strontium bismuth iron oxide Sr<sub>3</sub>BiFe<sub>2</sub>O<sub>9</sub> (space group No. 164) / HSE06 hybrid DFT / maximum absolute local magnetic moment on Fe (atomic-sphere integration): 3.77 μB
rubidium lithium vanadium chloride RbLiVCl<sub>6</sub> (space group No. 149) / HSE06 hybrid DFT / maximum absolute local magnetic moment on V (atomic-sphere integration): 0.96 μB
BaCuTe<sub>2</sub>O<sub>7</sub> (space group No. 40) / HSE06 hybrid DFT / maximum absolute local magnetic moment on Cu (atomic-sphere integration): 0.75 μB
barium yttrium nickel oxide BaYNiO<sub>4</sub> (space group No. 107) / HSE06 hybrid DFT / maximum absolute local magnetic moment on Ni (atomic-sphere integration): 1.18 μB
tetragonal La2CoO4 (space group I4/mmm) / HSE06 hybrid DFT / maximum absolute local magnetic moment on Co (atomic-sphere integration): 2.48 μB; vs lab value: La2CoO4 (phase not stated): ordered moment 2.9 μB (single crystal, for Co, same in both magnetic phases, not corrected for zero-point reduction, neutron diffraction)
Sr4FeNbO8 (space group Cmmm) / HSE06 hybrid DFT / maximum absolute local magnetic moment on Fe (atomic-sphere integration): 4.02 μB / maximum absolute local magnetic moment on O (atomic-sphere integration): 0.14 μB
thallium titanium chloride Tl<sub>3</sub>TiCl<sub>6</sub> (space group No. 14) / HSE06 hybrid DFT / maximum absolute local magnetic moment on Ti (atomic-sphere integration): 0.82 μB
potassium protactinium molybdenum oxide K<sub>2</sub>PaMoO<sub>6</sub> (space group No. 139) / HSE06 hybrid DFT / maximum absolute local magnetic moment on Mo (atomic-sphere integration): 0.48 μB
barium palladium aluminum oxide Ba<sub>5</sub>Pd<sub>2</sub>AlO<sub>11</sub> (space group No. 62) / HSE06 hybrid DFT / maximum absolute local magnetic moment on O (atomic-sphere integration): 0.27 μB / maximum absolute local magnetic moment on Pd (atomic-sphere integration): 0.24 μB
zinc vanadium fluoride ZnVF<sub>5</sub> (space group No. 14) / HSE06 hybrid DFT / maximum absolute local magnetic moment on V (atomic-sphere integration): 1.51 μB
potassium indium titanium chloride K<sub>2</sub>InTiCl<sub>6</sub> (space group No. 2) / HSE06 hybrid DFT / maximum absolute local magnetic moment on Ti (atomic-sphere integration): 0.82 μB
thallium lanthanum copper fluoride TlLaCu<sub>2</sub>F<sub>8</sub> (space group No. 97) / HSE06 hybrid DFT / maximum absolute local magnetic moment on Cu (atomic-sphere integration): 0.81 μB
Sc2V2O7 (space group Fd-3m) / HSE06 hybrid DFT / maximum absolute local magnetic moment on V (atomic-sphere integration): 0.81 μB
VO(OH) (space group Pnma) / HSE06 hybrid DFT / maximum absolute local magnetic moment on V (atomic-sphere integration): 1.53 μB
BaSrNbWO6 (space group F-43m) / HSE06 hybrid DFT / maximum absolute local magnetic moment on W (atomic-sphere integration): 1.18 μB
C<sub>10</sub>H<sub>10</sub>CuN<sub>4</sub>O<sub>6</sub> (space group No. 14) / HSE06 hybrid DFT / maximum absolute local magnetic moment on Cu (atomic-sphere integration): 0.75 μB
nickel rhenium fluoride NiReF<sub>6</sub> (space group No. 2) / HSE06 hybrid DFT / maximum absolute local magnetic moment on Ni (atomic-sphere integration): 1.75 μB / maximum absolute local magnetic moment on Re (atomic-sphere integration): 1.52 μB
lithium manganese vanadium oxide Li<sub>4</sub>MnV<sub>3</sub>O<sub>8</sub> (space group No. 12) / HSE06 hybrid DFT / maximum absolute local magnetic moment on Mn (atomic-sphere integration): 3.31 μB / maximum absolute local magnetic moment on V (atomic-sphere integration): 1.52 μB
copper vanadium fluoride CuVF<sub>6</sub> (space group No. 2) / HSE06 hybrid DFT / maximum absolute local magnetic moment on Cu (atomic-sphere integration): 0.84 μB / maximum absolute local magnetic moment on V (atomic-sphere integration): 0.76 μB
Sr<sub>2</sub>La<sub>3</sub>CoFe<sub>4</sub>O<sub>15</sub> (space group No. 160) / HSE06 hybrid DFT / maximum absolute local magnetic moment on Fe (atomic-sphere integration): 3.92 μB / maximum absolute local magnetic moment on Co (atomic-sphere integration): 0.22 μB / maximum absolute local magnetic moment on O (atomic-sphere integration): 0.12 μB
C<sub>14</sub>H<sub>24</sub>CuN<sub>2</sub>O<sub>10</sub>S<sub>4</sub> (space group No. 2) / HSE06 hybrid DFT / maximum absolute local magnetic moment on Cu (atomic-sphere integration): 0.75 μB
silver copper bromide AgCuBr<sub>6</sub> (space group No. 2) / HSE06 hybrid DFT / maximum absolute local magnetic moment on Cu (atomic-sphere integration): 0.56 μB / maximum absolute local magnetic moment on Ag (atomic-sphere integration): 0.29 μB / maximum absolute local magnetic moment on Br (atomic-sphere integration): 0.19 μB
Pt(HF2)F4 (space group C2/m) / HSE06 hybrid DFT / maximum absolute local magnetic moment on Pt (atomic-sphere integration): 0.40 μB / maximum absolute local magnetic moment on F (atomic-sphere integration): 0.11 μB
lithium niobium vanadium oxide Li<sub>3</sub>Nb<sub>2</sub>VO<sub>6</sub> (space group No. 12) / HSE06 hybrid DFT / maximum absolute local magnetic moment on V (atomic-sphere integration): 1.54 μB
MnSb3(PO4)6 (space group P1) / HSE06 hybrid DFT / maximum absolute local magnetic moment on Mn (atomic-sphere integration): 3.36 μB
LaVF6 (space group Fm-3m) / HSE06 hybrid DFT / maximum absolute local magnetic moment on V (atomic-sphere integration): 1.55 μB
nickel tin fluoride NiSnF<sub>6</sub> (space group No. 148) / HSE06 hybrid DFT / maximum absolute local magnetic moment on Ni (atomic-sphere integration): 1.77 μB
zinc manganese tungsten oxide ZnMnWO<sub>6</sub> (space group No. 102) / HSE06 hybrid DFT / maximum absolute local magnetic moment on Mn (atomic-sphere integration): 2.61 μB
actinium zinc manganese oxide Ac<sub>3</sub>Zn<sub>2</sub>MnO<sub>9</sub> (space group No. 164) / HSE06 hybrid DFT / maximum absolute local magnetic moment on Mn (atomic-sphere integration): 2.61 μB / maximum absolute local magnetic moment on O (atomic-sphere integration): 0.25 μB
cesium sodium cadmium fluoride Cs<sub>3</sub>NaCd<sub>2</sub>F<sub>9</sub> (space group No. 164) / HSE06 hybrid DFT / maximum absolute local magnetic moment on Cd (atomic-sphere integration): 0.11 μB / maximum absolute local magnetic moment on F (atomic-sphere integration): 0.11 μB
neodymium cadmium chromium oxide NdCdCr<sub>2</sub>O<sub>8</sub> (space group No. 119) / HSE06 hybrid DFT (remark: 4f moments left out) / maximum absolute local magnetic moment on Cr (atomic-sphere integration): 0.78 μB
Sr<sub>2</sub>Pb<sub>2</sub>YCu<sub>3</sub>O<sub>8</sub> (space group No. 53) / HSE06 hybrid DFT / maximum absolute local magnetic moment on Cu (atomic-sphere integration): 0.68 μB